First-principles data

formula	space group	method	result
Ge3Ir2Te3	R-3	DFT (r2SCAN)	unit cell volume (hexagonal axes) 2194 Å³; number of formula units Z 12; volume per atom 22.85 Å³
NiAg6	I4/mmm	MACE-MPA-0 (machine-learned potential)	unit cell volume 237.8 Å³; number of formula units Z 2; volume per atom 16.99 Å³
MgZnHg₄Se₄Te₂	Cm	PET-MAD-S 1.6 (machine-learned potential)	unit cell volume (Z = 2) 714.1 Å³
Al₄TiO₈	C2/m	r2SCAN+rVV10	unit cell volume 262.6 Å³; number of formula units Z 2; volume per atom 10.10 Å³
NiAlAsSe	P-3m1	r2SCAN+rVV10	unit cell volume 162.0 Å³; number of formula units Z 2; volume per atom 20.25 Å³
MgZr₅ScSn	Amm2	DFT-LDA	unit cell volume (16 atoms) 337.3 Å³
rock salt InAs	Fm3̄m	DFT (r2SCAN)	unit cell volume 183.7 Å³; number of formula units Z 4
TiTa₅Sn₂	P4̄m2	DFT (PBE)	unit cell volume 149.6 Å³; number of atoms in the cell 8; volume per atom 18.70 Å³
LiScO2	R-3m	rigid-ion Morse (force field)	unit cell volume (hexagonal axes) 122.3 Å³; number of atoms in the cell 12; volume per atom 10.19 Å³
KAg₂AlF₆	Fm3̄m	hybrid DFT (HSE06)	unit cell volume 610.1 Å³; number of atoms in the cell 40
Ge₃Si	Pmm2	r2SCAN+D3(BJ)	unit cell volume (8 atoms) 174.1 Å³
ZrSnPtS₆	P3̄1c	r2SCAN+rVV10	unit cell volume (Z = 2) 401.0 Å³; volume per atom 22.28 Å³
TaWCN	Pmm2	DFT (r2SCAN)	unit cell volume (Z = 2) 85.23 Å³
tangeite (CaCuVO₄(OH))	-	DFT (r2SCAN)	unit cell volume (36 atoms) 399.2 Å³
Pb2ZrTiO6	P4mm	PET-MAD-S 1.6 (machine-learned potential)	unit cell volume 137.4 Å³; number of atoms in the cell 10
Hf₂SeS	P3̄m1	DFT (PBEsol)	unit cell volume 280.7 Å³; number of formula units Z 4
CuScCl₂Br₂	Cm	PBE+D3(BJ)	unit cell volume (Z = 2) 294.8 Å³
BaAl4O7	P63/m	MACE-MPA-0 (machine-learned potential)	unit cell volume (24 atoms) 287.2 Å³
Nb₂W₃	C2/m	DFT (PBEsol)	unit cell volume 162.9 Å³; number of formula units Z 2
MgTiN₂	R3̄m	r2SCANh	unit cell volume (hexagonal axes) 116.4 Å³; number of formula units Z 3; volume per atom 9.700 Å³
WPd₂Pt	Fmmm	DFT (r2SCAN)	unit cell volume (16 atoms) 240.0 Å³; volume per atom 15.00 Å³
InGa₃Se₄	P3m1	rev-vdW-DF2	unit cell volume 208.3 Å³; number of formula units Z 1; volume per atom 26.04 Å³
MoAu₇	P6̄m2	HSE12s	unit cell volume (Z = 1) 137.9 Å³
KI	Pm3̄m	DFT (PBE)	unit cell volume 82.00 Å³; number of formula units Z 1